compound, space group, case, method, (+/0) level's depth below the conduction band minimum [eV]
Ba2OSe, "Pmn2_1, no. 31", O-on-Se antisite, r²SCAN+rVV10 with HSE06 band edges, 2.52